DFT results

kyanite (Al2SiO5), substitutional boron on the silicon site (BSi), site 2i at 0.21 0.7 0.07 by HSE06 (remark: further charges may be stable) => FWHM at 300 K of the luminescence from electron capture by a centre of charge 0 0.96 eV
Zr3Ru4Sn (R-3m) by r2SCAN => Zr–Ru nearest-neighbor distance 2.77 Å, Ru–Sn nearest-neighbor distance 2.82 Å
TlEuCl3 (Cmcm) by r2SCAN+rVV10 => electron effective mass mn* (density of states) 0.31 m_0, effective density of states for electrons at T = 300 K 4.4e+18 cm^-3, energy separation to the next conduction band of the same spin 0.71 eV, energy offset to the CBM of the other spin channel 0.20 eV, hole mass 26 m_0, hole DOS mass mdh 23 m_0
Mn2GeO4 (I-42d, tetragonal) by HSE06 => formation energy -1.9 eV/atom
CePtGe2 (Immm) by r2SCAN => magnetic moment 0.0 μB/atom
ScHfRhZn (P4mm, tetragonal), substitutional lithium on the zinc site (LiZn), 1 in 8 by r2SCAN => electronic density of states near the Fermi level (within about 0.4 eV) 0.651 states/eV per atom
BaGa (P-1, triclinic) by SevenNet-0 (machine-learned potential) => compression modulus 20 GPa
AuAl (P4/nmm, tetragonal) by r2SCAN => electronic density of states near the Fermi level (within about 0.4 eV) 0.264 states/eV per atom
Co2Ni (P-3m1, trigonal) by r2SCAN (remark: metallic, and in good metals electrons carry most of the heat) => electronic thermal conductivity at 300 K from the Wiedemann–Franz law (PBEsol) 370 W/m·K, Pugh's ductility index (B/G) 2.11, longitudinal wave speed cL 6.31 km s⁻¹, vt 3.40 km s⁻¹, vm 3.80 km s⁻¹, Debye temperature θD 515 K, minimum lattice thermal conductivity 1.5 W/m·K
Cs2SeF2Cl4 (I4/mmm, tetragonal), +2.25% uniaxial strain along [110] by HSE06 => theoretical electronic band gap 3.6 eV
Ba2Ta2S7 (C2/m, monoclinic) by r2SCAN+rVV10 => formation energy -1.5 eV/atom
AlB2-type ZrB2 by PBE => formation energy -1.0 eV/atom; vs experiment: formation enthalpy -324 kJ/mol, or -1.119 eV/atom (298 K)